DFT-r2SCAN run on Zn3BeS4(100) surface in P-43m, top layer a half layer of Zn, then 2 S, from the bulk band edges finished: valence band maximum below the vacuum level = 5.82 eV
DFT-HSE06 run on Ag2CuTaTe4(110) surface in P-42m, top layer a half layer of Ag2Te2, then CuTaTe2, from the bulk band edges finished: valence band maximum below the vacuum level = 4.63 eV
r²SCAN+U run on CoP2O6 in C2/c, (100) surface, ending in O (out of PO) over half a plane of Co, O, P (out of PO) and O, from the bulk band edges finished: valence band maximum below the vacuum level = 8.16 eV
DFT-r2SCAN run on Ag3P11 in Cm, (20-1) surface, ending in P over Ag, from the bulk band edges finished: valence band maximum below the vacuum level = 5.02 eV